Computed values

At the r2SCAN meta-GGA level, hexagonal Nb5Si3N (P63/mcm) shows an EFG Vzz (Si) of 4.48 ×10²¹ V/m², a Si-site field-gradient asymmetry parameter of 0.69, an EFG Vzz (N) of -0.74 ×10²¹ V/m², a N-site field-gradient asymmetry parameter of 0.00, a magnitude of the N quadrupole coupling constant of 0.364 MHz and a highest pure quadrupole resonance frequency of nitrogen of 0.273 MHz.